Calculations on In2RhSc (Cmcm, no. 63) with DFT (r2SCAN) yield a colour CIELAB (L*) of 79, a colour CIELAB (a*) of -1, a colour CIELAB (b*) of -1 and a colour CIELAB (C*) of 1.

Calculations on ScNi (Pm-3m) with DFT-PBEsol yield a density of states within about 0.2 eV of the Fermi level of 0.668 states/eV per atom and a mean Fermi velocity of 5.857 10⁵ m/s.

With DFT (r2SCAN), we obtain for AgGaSc (P-6m2, no. 187) a volume of 18.4 Å³ per atom.

With DFT (r2SCAN), we obtain for BiMgIrO6 (P-31c) (remark: without LO-TO splitting) a top optical phonon of 679 cm⁻¹.